Simulation summary

1. Fe$_{2}$GaMn (Immm): DFT (r2SCAN) unit cell volume 102.5 Å³, number of atoms in the cell 8, volume per atom 12.82 Å³
2. Al$_{2}$BiLaO$_{6}$ (Imm2): DFT (r2SCAN) unit-cell volume (20 atoms) 219.3 Å³
3. AgO$_{6}$TaTe (P312): DFT (r2SCAN) unit cell volume 123.8 Å³, number of atoms in the cell 9, volume per atom 13.75 Å³
4. In$_{2}$SeTe$_{2}$ (Cc): DFT (r2SCAN) unit cell volume (Z = 4) 705.2 Å³
5. BaGeLa$_{2}$Se$_{2}$ (Cmcm): r2SCAN+rVV10 unit-cell volume 727.4 Å³, number of formula units Z 4
6. BiF$_{8}$In (P-1): HSE06+D3 unit cell volume 622.4 Å³, number of atoms in the cell 40
7. B3 OZn: rSCAN volume of the unit cell 94.66 Å³, number of atoms in the cell 8, volume per atom 11.83 Å³
8. Ag$_{3}$Fe (Pm-3m): DFT (PBEsol) (remark: not the ground state) volume of the unit cell (Z = 1) 62.96 Å³
9. Cd$_{2}$HgTe$_{3}$ (Pmn2$_{1}$): SevenNet-l3i5 (machine-learned potential) conventional cell volume 439.1 Å³, number of formula units Z 2
10. cubic Ca2Sn (Fm-3m): DFT (PBEsol) unit cell volume (Z = 4) 417.5 Å³
11. As$_{3}$S$_{3}$Si$_{3}$TeW$_{2}$ (P-6): r2SCAN+rVV10 volume of the conventional unit cell (Z = 2) 531.4 Å³, volume per atom 22.14 Å³
12. KNa2Cl3 (Immm): DFT (r2SCAN) conventional cell volume 302.7 Å³, number of formula units Z 2, volume per atom 25.22 Å³
13. Al$_{2}$As$_{4}$Ga$_{3}$InP$_{2}$ (P1): DFT (PBEsol) conventional cell volume 272.1 Å³, number of formula units Z 1
14. ZrTiO4 (Pnc2): DFT (r2SCAN) conventional cell volume (12 atoms) 136.2 Å³
15. CuInO (C2/m): SevenNet-l3i5 (machine-learned potential) cell volume 409.7 Å³, number of atoms in the cell 24
16. CdMn$_{5}$O$_{8}$ (F222): PBE+U unit-cell volume 683.2 Å³, number of atoms in the cell 56, volume per atom 12.20 Å³